Calculated properties

According to PBEsol, Fe3Pt2Ni in C2/m has a net moment per formula unit of 9.61 μB.

At the HISS level, MnF2 in I4/mmm shows a magnetic moment of 0.00 μB/formula unit.

At the HSEsol level, BaCo2Bi2O in P4/mmm (remark: another spin order may be lower) shows a net magnetic moment per formula unit of 4.11 μB.

According to r2SCAN, Mn4Sb3As in P-6m2 has a magnetic moment of 14.97 μB/formula unit.

At the r2SCAN level, BaSr5Ni2O8 in C2 (remark: another spin order may be lower) shows a net magnetic moment of 4.0 μB/formula unit.

At the r2SCAN level, Nb3Si2 in P4/mbm shows a magnetic moment of 0.00 μB per formula unit.

According to r²SCAN+rVV10, chalcopyrite MgSnAs2 in I-42d has a net moment per formula unit of 0.00 μB.

According to r2SCAN, Ba2ZnTeO6 in Fm-3m has a magnetic moment of 0.00 μB per formula unit.

According to PBE+U, LiCu2CoF7 in C2/c (remark: another spin order may be lower) has a net magnetic moment of 5.00 μB/formula unit.

According to PBE+U, Li4Ti3V2O12 in P-3 (remark: another spin order may be lower) has a magnetic moment of 2.00 μB per formula unit.

According to PBE, PdNi in Pmmn (remark: another spin order may be lower) has a net magnetic moment per formula unit of 1.05 μB.

According to r2SCAN, LiAcSi in P63/mmc has a total magnetic moment of 0.00 μB/formula unit.

According to r²SCAN+rVV10, CaBi2O4 in C2/m has a total spin moment per formula unit of 0.00 μB.

At the r²SCANh level, YAg8Ga7O16 in P1 shows a net magnetic moment per formula unit of 0.00 μB.

At the r2SCAN level, Ag3Sb in Pmmn shows a total magnetic moment of 0.00 μB per formula unit.

According to r2SCAN, SrRhAl4Si2 in P4/mmm has a total spin moment per formula unit of 0.00 μB.

At the PBE+U level, Cu2Mn3O8 in C2/m shows a total spin moment per formula unit of 7.00 μB.

According to r²SCAN+D3(BJ), VSeS in R-3m has a total magnetic moment per formula unit of 0.95 μB.

According to r2SCAN, CuMnNp2O8 in Cmmm has a magnetic moment of 6.0 μB/formula unit.

At the r²SCAN+U level, NiAu2ScO6 in C2/c shows a magnetic moment of 1.0 μB per formula unit.

According to r²SCAN+rVV10, Mn3Se2S in Cmc21 has a net magnetic moment per formula unit of 0.00 μB.

At the r2SCAN level, Ni2GeSe4 in Pnma shows a magnetic moment per formula unit of 0.00 μB.

According to revTPSS, Ag2BeSiSe4 in I-4 has a net moment of 0.00 μB per formula unit.

According to r2SCAN, InP3 in R-3m has a magnetic moment per formula unit of 0.00 μB.

According to r2SCAN, KGdTe2 in R-3m (remark: other calculations of this phase find no net moment) has a magnetic moment of 7.0 μB per formula unit.

At the r2SCAN level, Th2Ru3Ir3B4 in Imm2 shows a magnetic moment of 0.28 μB per formula unit.

At the r²SCAN+rVV10 level, ScRhTe in F-43m shows a net moment of 0.00 μB/formula unit.

According to r2SCAN, SOD-ZnO has a total spin moment of 0.00 μB per formula unit.

At the PBE level, Li4CuCoO4 in P2/m (remark: another spin order may be lower) shows a net moment of 2.0 μB/formula unit.

According to r2SCAN, Ga2HfTaN5 in Pna21 has a net magnetic moment of 0.00 μB per formula unit.

At the r2SCAN level, HfCuGeAs in P4/nmm shows a net moment per formula unit of 0.00 μB.

At the r²SCAN+rVV10 level, Y6C2N in C2/m shows a total spin moment of 0.96 μB/formula unit.